First-principles data

| crystal | symmetry | theory | result |
|---|---|---|---|
| rhombohedral CaHf(BO3)2 | R-3, rhombohedral | DFT-r2SCAN | unit cell volume (hexagonal axes) 337.2 Å³; number of formula units Z 3; volume per atom 11.24 Å³ |
| CsIF6 | R-3 | DFT-r2SCAN | cell volume V (hexagonal axes, 24 atoms) 454.3 Å³ |
| tetragonal ZrCdAg2 | I-4m2, tetragonal | DFT-PBEsol | volume of the conventional unit cell (Z = 2) 147.2 Å³ |
| rhombohedral InGa3P4 | R3m, rhombohedral | PET-OMAD-S (machine-learned potential) | cell volume (hexagonal axes) 513.9 Å³; number of formula units Z 3 |